Calculated properties

| crystal | symmetry | theory | result |
|---|---|---|---|
| Ru$_2$CoAl$_3$ | P4/mmm, #123 | MS0 | volume of the unit cell 75.90 Å³; number of atoms in the cell 6 |
| NbP | I41md | DFT-r2SCAN | volume of the unit cell 127.5 Å³; number of atoms in the cell 8 |
| CaZr$_2$Ir$_2$ | Fmmm, #69 | DFT-r2SCAN | volume of the unit cell 448.3 Å³; number of atoms in the cell 20 |
| V$_5$S$_4$ | I4/m, #87 | DFT-r2SCAN | volume of the unit cell (Z = 2) 252.5 Å³ |
| HfN | P6$_3$/mmc, #194 | DFT-PBEsol | volume of the unit cell 45.34 Å³; number of atoms in the cell 4 |
| Cd$_2$SnPbSb$_4$ | I$\bar{4}$, #82 | DFT-r2SCAN | volume of the unit cell (Z = 2) 572.9 Å³ |
| NiB | P6$_3$/mmc, #194 | DFT-r2SCAN | volume of the unit cell 67.76 Å³; number of atoms in the cell 8 |
| RbYO$_2$ | P6$_3$/mmc, #194 | DFT-r2SCAN | volume of the unit cell 136.4 Å³; number of formula units Z 2 |
| MgMn$_2$(PO$_4$)$_2$ | P2$_1$/c, #14 | r2SCAN+U | volume of the unit cell (26 atoms) 309.9 Å³; volume per atom 11.92 Å³ |
| Co8N | Fm-3m | DFT-r2SCAN | volume of the unit cell 368.6 Å³; number of formula units Z 4 |
| GaAl$_2$NAs$_2$ | Cm, #8 | DFT-HSE06 | volume of the unit cell 224.8 Å³; number of atoms in the cell 12 |
| Co$_2$AlSn$_2$ | P$\bar{3}$m1, #164 | DFT-PBEsol | volume of the unit cell (5 atoms) 78.44 Å³ |